First-principles data

r²SCAN predicts that rhombohedral BAl6As6Sb (R3m) (fixed BAl6P6Sb cell) has a density of states within about 0.4 eV of the Fermi level of 0.055 states/eV per atom. r²SCAN predicts that a Co dopant on a Fe site (Co(Fe)) in L12 Fe3Ge (1 out of 24) has a density of states within about 0.4 eV of the Fermi level of 0.463 states/eV per atom, a spin polarisation near the Fermi level of -13.27 %, a net spin moment of the cell of 62.4 μB and a largest spin moment on one atom of 2.778 μB. mBEEF gives trigonal Co6NiTa2Si2 (P3m1) a density of states within about 0.4 eV of the Fermi level of 0.796 states/eV per atom. LDA gives Cu4PbSiS4Se2 (Cm) a density of states within about 0.4 eV of the Fermi level of 0.335 states/eV per atom. optPBE-vdW predicts that hexagonal TiTe2 (P6_3mc) has a density of states within about 0.4 eV of the Fermi level of 0.539 states/eV per atom. r²SCAN gives a Ge dopant on a Si site (Ge(Si)) in hexagonal SrCu3Si2 (P6_3/mmc) (1 out of 12) a density of states within about 0.4 eV of the Fermi level of 0.362 states/eV per atom. vdW-DF-cx predicts that tetragonal Hf2ZrAl (P4/mmm) has a density of states within about 0.4 eV of the Fermi level of 0.804 states/eV per atom. GGA-PBEsol gives a Ti dopant on a Cr site (Ti(Cr)) (6-fold site) in η-Nb3Cr3C (1 out of 12) (remark: doubtful: the average over energy may be far from the value at the Fermi level itself, and can even change the other way) a density of states within about 0.4 eV of the Fermi level of 0.787 states/eV per atom. HSE gives monoclinic HfTiV8Si6 (C2) a density of states within about 0.4 eV of the Fermi level of 0.524 states/eV per atom. r²SCAN gives cubic LaAu7O12 (Im-3) (fixed LaCu7O12 cell) a density of states within about 0.4 eV of the Fermi level of 0.223 states/eV per atom. HSE12s gives trigonal Ta10Ga6N (P-31m) (remark: doubtful: the average over energy may be far from the value at the Fermi level itself, and can even change the other way) a density of states within about 0.4 eV of the Fermi level of 0.317 states/eV per atom. HSE06+D3(BJ) predicts that Ga2AlN2Sb (P63mc) (at 1.5 GPa) (remark: doubtful) has a density of states within about 0.4 eV of the Fermi level of 0.134 states/eV per atom. r²SCAN+D4 predicts that trigonal SbP (P-3m1) has a density of states within about 0.4 eV of the Fermi level of 0.145 states/eV per atom. HISS gives a Li dopant on a Pd site (Li(Pd)) (next to 7 Mg, 6 Pd and 1 Sn) in monoclinic Mg5Pd6Sn (P2/m) (1 out of 12) a density of states within about 0.4 eV of the Fermi level of 0.291 states/eV per atom. GGA-PBEsol predicts that VSi2C3 (Cmc21) (Cmc21 order with 56% unlike pairs) has a density of states within about 0.4 eV of the Fermi level of 0.421 states/eV per atom, a spin polarisation near the Fermi level of 65.38 %, a largest spin moment on one atom of 0.845 μB and an energy relative to the Cmc21 order with 44% unlike pairs of 49.68 meV/atom. GGA-PBEsol predicts that a Lu dopant on an Y site (Lu(Y)) (14-fold site) in hexagonal Y6PdIn2 (P-62m) (1 out of 18) has a density of states within about 0.4 eV of the Fermi level of 1.350 states/eV per atom. GGA-PBEsol predicts that Sr2Pt4GeSb3 (P-4m2) has a density of states within about 0.4 eV of the Fermi level of 0.480 states/eV per atom. LDA gives a Se dopant on a P site (Se(P)) in triclinic Sc6P2S3O (P-1) (1 out of 6) a density of states within about 0.4 eV of the Fermi level of 0.427 states/eV per atom. r²SCAN predicts that rhombohedral Zr2V3Ir (R-3m) (remark: doubtful: the average over energy may be far from the value at the Fermi level itself, and can even change the other way) has a density of states within about 0.4 eV of the Fermi level of 0.763 states/eV per atom. MS2 predicts that a Ru dopant on a Nb site (Ru(Nb)) in D022 NbAl3 (1 out of 9) has a density of states within about 0.4 eV of the Fermi level of 0.207 states/eV per atom. r²SCAN predicts that tetragonal Yb2FeS4 (I4_1/amd) has a density of states within about 0.4 eV of the Fermi level of 0.945 states/eV per atom, a spin polarisation near the Fermi level of 15.56 % and a largest spin moment on one atom of 3.683 μB. r²SCAN predicts that a Zr dopant on a Ta site (Zr(Ta)) in orthorhombic TaCo5 (Cmmm) (1 out of 6) has a density of states within about 0.4 eV of the Fermi level of 0.711 states/eV per atom, a spin polarisation near the Fermi level of -55.54 %, a net spin moment of the cell of 39.13 μB and a largest spin moment on one atom of 1.770 μB. r²SCAN+SOC predicts that tetragonal Ti4Cu3Al (P4mm) has a density of states within about 0.4 eV of the Fermi level of 0.507 states/eV per atom. r²SCAN-L gives Hf substituting for In in rock-salt InP (Fm-3m) (25% Hf) a density of states within about 0.4 eV of the Fermi level of 0.233 states/eV per atom. GGA-PBEsol gives tetragonal Y2In3GaN6 (P4mm) (at 5 GPa) a density of states within about 0.4 eV of the Fermi level of 0.185 states/eV per atom. LDA predicts that orthorhombic TaPtTe5 (Cmcm) has a density of states within about 0.4 eV of the Fermi level of 0.294 states/eV per atom. GGA-PBEsol gives orthorhombic VMoB3 (Amm2) (Amm2 ordering, 56% unlike pairs) a density of states within about 0.4 eV of the Fermi level of 0.391 states/eV per atom and an energy relative to the C2/m order of -5.636 meV/atom. BEEF-vdW predicts that Cl substituting for Se in Hf2TaS4Se2 (P-1) (1 in 8) has a density of states within about 0.4 eV of the Fermi level of 0.304 states/eV per atom. GGA-PBEsol predicts that a neutral Ni vacancy (site 1 of 4) in LaY3Ni8 (Cm) (36-atom cell) has a density of states within about 0.4 eV of the Fermi level of 0.689 states/eV per atom. r²SCAN+SOC predicts that Hf3Bi2Sb (Cmcm) has a density of states within about 0.4 eV of the Fermi level of 0.475 states/eV per atom. GGA-PBEsol gives monoclinic Sc2ZrTi3Mn2P4 (Cm) a density of states within about 0.4 eV of the Fermi level of 0.650 states/eV per atom, a spin polarisation near the Fermi level of 11.78 %, a largest spin moment on one atom of 3.053 μB and an energy of mixing from Sc2Zr3Ti3P4 and Sc2Ti3Mn3P4 in the Pmm2 structure of 8.079 meV/atom. r²SCAN gives tetragonal Pd9Ag2Sn (P4/mmm) a density of states within about 0.4 eV of the Fermi level of 0.788 states/eV per atom.